First-principles data

crystal & symmetry & functional & electron density of states mass [m_e] & effective density of conduction states at 300 K [per cm³] & distance to the next conduction band [eV] & hole mass [m_e] & hole density of states mass [m_e] & effective density of valence states at 300 K [per cm³] \\
\hline
Cs$_{2}$NaIrF$_{6}$ & Fm$\bar{3}$m & r²SCAN & 3.9 & 1.9e+20 & 0.34 & 17 & 37 & 5.6e+21 \\
SrBi2Ta2O9 & I4/mmm & r²SCAN & 1.1 & 2.9e+19 & 0.00 & 3.9 & 5.5 & 3.2e+20 \\
IrSn3S & C2/c & r²SCAN & 0.39 & 6.1e+18 & 0.28 & 0.095 & 0.096 & 7.5e+17 \\
NaAsS$_{2}$ & P2$_{1}$/c & r²SCAN & 0.90 & 2.1e+19 & 1.41 & 1.9 & 2.3 & 8.7e+19 \\